Calculated properties

Calculations on WSi2N4 on PbI2 with r2SCAN+rVV10 with HSE06 band edges yield an electron barrier from the lower sheet into the upper of 1.30 eV.

Calculations on MoSeTe on PtTeSe with r2SCAN+rVV10 with HSE06 band edges yield an electron barrier from the lower sheet into the upper of 0.891 eV.

With r2SCAN+rVV10 with HSE06 band edges, we obtain for MoS$_{2}$/MoTe$_{2}$ bilayer an electron barrier from the lower sheet into the upper of -0.390 eV.

With r2SCAN+rVV10 with HSE06 band edges, we obtain for MoO$_{3}$/Cu$_{2}$WS$_{4}$ bilayer (remark: unreliable, as it has next to no gap) an electron barrier from the lower sheet into the upper of -1.42 eV.

With r2SCAN+rVV10 with HSE06 band edges, we obtain for PtSeS/W$_{0.75}$Mo$_{0.25}$Te$_{2}$ bilayer an electron barrier from the lower sheet into the upper of -0.847 eV.